{"formula": "UBi2Ag2S6", "sg": "C2/m, no. 12", "xc": "r2SCAN+rVV10", "net magnetization [μ_B/atom]": 0.00}
{"formula": "2H-TaSe2", "sg": "P6_3/mmc, no. 194", "xc": "OFR2", "DOS near EF (about ±0.2 eV) [states/eV per atom]": 0.820}
{"formula": "CoSiF6", "sg": "R-3, no. 148", "xc": "r2SCAN+U and HSE06", "frequency of the strongest IR mode [cm⁻¹]": 701, "intensity of the strongest IR band [km/mol]": 1369, "sum of IR intensities [km/mol]": 2886, "highest polar LO phonon frequency [cm⁻¹]": 852}
{"formula": "monoclinic CuAl (11-2) on cubic BeSe (110)", "xc": "r2SCAN+rVV10", "remark": "this method failed a lab check: work of separation", "interface separation energy [J/m2]": 0.705}
{"formula": "Mn3Ti2Si", "sg": "P6_3/mmc, no. 194", "xc": "r2SCAN meta-GGA", "orbital-resolved DOS at EF for Ti 3d (eV⁻¹ per Ti atom)": 0.70, "orbital-resolved DOS at EF for Mn 3d (eV⁻¹ per Mn atom)": 0.50, "orbital-resolved DOS at EF for Si 3p (eV⁻¹ per Si atom)": 0.14}
{"formula": "BiZnBa2Sb", "sg": "Cmc2_1, no. 36", "case": "holes in the valence band", "xc": "r2SCAN + SOC", "remark": "The undoped crystal's own electrons and holes change the coefficient by 10 μV/K or more up to 10¹⁸ per cm³ at 300 K, up to 10¹⁹ at 600 K and up to 10¹⁹ at 900 K, and the second set's often at heavier doping and lower temperature too. Those values, of which some even have their sign reversed, hang on the gap, and on giving electrons and holes the same relaxation time. r2SCAN usually makes a gap too narrow. HSE06 gives these bands a gap of 0.25 eV", "S at carrier concentration 1e+18 cm⁻³ and T = 900 K [μV K⁻¹]": -11, "S at carrier concentration 1e+19 cm⁻³ and T = 900 K [μV K⁻¹]": 95, "S at carrier concentration 1e+20 cm⁻³ and T = 900 K [μV K⁻¹]": 170, "S at carrier concentration 1e+21 cm⁻³ and T = 900 K [μV K⁻¹]": 51}
{"formula": "Be10O7N2", "sg": "R3m, no. 160", "xc": "DD-RSH-CAM", "computed band gap [eV]": 7.03}
{"formula": "TiNaKO3", "sg": "C2/c, no. 15", "case": "electron transport", "xc": "HSE06 + SOC", "remark": "The electrons are so heavy that they may hop rather than move in bands, which the calculation assumes", "S at carrier concentration 1e+18 cm⁻³ and T = 600 K [μV K⁻¹]": -788, "S at carrier concentration 1e+19 cm⁻³ and T = 600 K [μV K⁻¹]": -590, "S at carrier concentration 1e+20 cm⁻³ and T = 600 K [μV K⁻¹]": -392, "S at carrier concentration 1e+21 cm⁻³ and T = 600 K [μV K⁻¹]": -199}
{"formula": "InAgFrF6", "sg": "P-1, no. 2", "xc": "r2SCAN meta-GGA", "energy above hull (E_hull) [meV atom⁻¹]": 16, "D_calc [g/cc]": 5.51, "spin-orbit-corrected formation energy per atom [eV atom⁻¹]": -2.377}
{"formula": "Ti2HfSr3O9", "sg": "P-3m1, no. 164", "xc": "r2SCAN meta-GGA", "static dielectric constant ε0": 253.0}
{"formula": "Pd3CdMgSi", "sg": "R3m, no. 160", "case": "[1-100] axis strained uniaxially by -1.6%", "xc": "DFT (PBEsol)", "cell volume per atom [Å^3/atom]": 15.8}
{"formula": "Ni4YSb2(100)", "sg": "P4_2/mnm, no. 136", "case": "7.4-Å-thick slab", "xc": "r2SCAN meta-GGA", "work function φ [eV]": 4.56}
{"formula": "Tl2HgNpCl8", "sg": "P2/m", "xc": "r2SCAN+U", "energy above hull (E_hull) [meV atom⁻¹]": 29, "D_calc [g/cc]": 4.62}
{"formula": "ZrTi4Rh5", "sg": "P4/mmm", "xc": "r2SCAN meta-GGA", "ε2^inter(3 eV)": 19, "ε2^inter(5 eV)": 13}
{"formula": "Ca8Zn2Ga", "sg": "C2/m", "xc": "r2SCAN meta-GGA", "remark": "metallic, and in good metals electrons carry most of the heat", "bulk modulus divided by modulus of rigidity": 1.86, "vl [km/s]": 4.15, "transverse sound velocity [km/s]": 2.32, "vm [km/s]": 2.59, "ΘD [K]": 243, "κL,min [W/(m K)]": 0.49}
{"formula": "PbRbAs", "sg": "P6_3mc, no. 186", "xc": "r2SCAN shifted to the HSE06 gap + SOC", "computed optical absorption onset relative to Eg [eV]": 0.08, "threshold energy for direct absorption of 10 per micrometer [eV]": 1.51, "absorption coefficient at 589 nm from direct transitions [per μm]": 25, "maximum theoretical PV efficiency for a 0.5-micrometer-thick absorber (direct absorption only) [%]": 11.2}